{"formula": "ScCu2AlO4", "sg": "#164", "xc": "r²SCAN", "unit cell volume (Z = 1) [Å³]": 90.46}
{"formula": "ordered CdTe0.5Se0.5", "sg": "#8", "xc": "GGA-PBE", "unit cell volume [Å³]": 522.4, "number of atoms in the cell": 16}
{"formula": "Na3In2RhO6", "sg": "#12", "xc": "r²SCAN", "unit cell volume (24 atoms) [Å³]": 283.7, "volume per atom [Å³]": 11.82}
{"formula": "PuRuSi", "sg": "#62", "xc": "r²SCAN", "unit cell volume [Å³]": 213.2, "number of formula units Z": 4}
{"formula": "Ba3ZrOsO7", "sg": "#107", "xc": "SevenNet-0 (machine-learned potential)", "unit cell volume [Å³]": 381.3, "number of atoms in the cell": 24}
{"formula": "Ca2Mg5Si8O22(OH)2", "sg": "C2/m", "xc": "r²SCAN+D4", "unit cell volume (82 atoms) [Å³]": 897.1}
{"formula": "Ni2AgSn4", "sg": "#166", "xc": "PET-OMat-S (machine-learned potential)", "unit cell volume (hexagonal axes, 21 atoms) [Å³]": 430.8, "volume per atom [Å³]": 20.51}
{"formula": "silver antimonate (AgSbO3)", "sg": "#127", "xc": "MACE-MPA-0 (machine-learned potential)", "unit cell volume [Å³]": 126.1, "number of formula units Z": 2}
{"formula": "TiMo2Al2", "sg": "#127", "xc": "GGA-PBEsol", "unit cell volume (Z = 2) [Å³]": 152.4, "volume per atom [Å³]": 15.24}
{"formula": "Mg2Ag2BiSb", "sg": "#74", "xc": "r²SCAN+D3(BJ)", "unit cell volume (24 atoms) [Å³]": 535.2}
{"formula": "AuAg2S2", "sg": "#12", "xc": "r²SCAN", "unit cell volume [Å³]": 432.5, "number of formula units Z": 4}
{"formula": "PbGaAlTe4", "sg": "#125", "xc": "B3LYP", "unit cell volume [Å³]": 494.2, "number of atoms in the cell": 14, "volume per atom [Å³]": 35.30}
{"formula": "YPt2Al3", "sg": "P6/mmm", "xc": "r²SCAN", "unit cell volume [Å³]": 104.6, "number of formula units Z": 1, "volume per atom [Å³]": 17.44}
{"formula": "Ti3O", "sg": "#65", "xc": "HSE06", "unit cell volume [Å³]": 105.7, "number of atoms in the cell": 8}
{"formula": "KV2SbO8", "sg": "Pnma", "xc": "r²SCAN", "unit cell volume [Å³]": 706.1, "number of atoms in the cell": 48, "volume per atom [Å³]": 14.71}
{"formula": "TlAg5F6", "sg": "#12", "xc": "r²SCAN", "unit cell volume [Å³]": 367.2, "number of atoms in the cell": 24}
{"formula": "DyZnPO", "sg": "R-3m", "xc": "MACE-MPA-0 (machine-learned potential)", "unit cell volume (hexagonal axes, Z = 6) [Å³]": 402.7, "volume per atom [Å³]": 16.78}
{"formula": "Ga5Al(BO3)6", "sg": "P-1", "xc": "r²SCAN", "unit cell volume [Å³]": 253.8, "number of atoms in the cell": 30}
{"formula": "ordered Ba0.2Sr0.8O", "sg": "#12", "xc": "r²SCAN", "unit cell volume [Å³]": 359.6, "number of atoms in the cell": 20}
{"formula": "CsTbCdSe3", "sg": "Cmcm", "xc": "r²SCAN+D4", "unit cell volume [Å³]": 758.9, "number of atoms in the cell": 24}
{"formula": "Ni3RuSi8", "sg": "#221", "xc": "PET-OMat-S (machine-learned potential)", "unit cell volume (Z = 1) [Å³]": 165.1}
{"formula": "IrSbTe", "sg": "#198", "xc": "HSE06", "unit cell volume [Å³]": 262.5, "number of atoms in the cell": 12, "volume per atom [Å³]": 21.88}
{"formula": "Ba2As", "sg": "#164", "xc": "r²SCAN+rVV10", "unit cell volume (6 atoms) [Å³]": 317.6}
{"formula": "diamminenickel(II) chloride (Ni(NH3)2Cl2)", "sg": "#44", "xc": "r²SCAN+rVV10", "unit cell volume [Å³]": 261.6, "number of formula units Z": 2}
{"formula": "Mn2Mg5Ga", "sg": "Pbam", "xc": "PET-OMat-S (machine-learned potential)", "unit cell volume [Å³]": 295.9, "number of atoms in the cell": 16}
{"formula": "Li4SiCPN3", "sg": "#38", "xc": "PET-OMat-S (machine-learned potential)", "unit cell volume (20 atoms) [Å³]": 334.1}
{"formula": "Cu2ZnGeTe4", "sg": "#121", "xc": "PET-OMat-S (machine-learned potential)", "unit cell volume [Å³]": 448.2, "number of formula units Z": 2, "volume per atom [Å³]": 28.01}
{"formula": "BaCa2Bi2", "sg": "#164", "xc": "LDA", "unit cell volume [Å³]": 190.4, "number of formula units Z": 1}
{"formula": "Co9AlGa2", "sg": "#71", "xc": "r²SCAN", "unit cell volume [Å³]": 273.6, "number of formula units Z": 2, "volume per atom [Å³]": 11.40}
{"formula": "SrCaCu2As2", "sg": "#164", "xc": "GGA-PBEsol", "unit cell volume [Å³]": 122.6, "number of formula units Z": 1, "volume per atom [Å³]": 20.43}
{"formula": "Ti3CrCN3", "sg": "#8", "xc": "GGA-PBEsol", "unit cell volume (Z = 2) [Å³]": 146.8}
{"formula": "Ta8Pt", "sg": "#69", "xc": "r²SCAN", "unit cell volume [Å³]": 632.9, "number of formula units Z": 4, "volume per atom [Å³]": 17.58}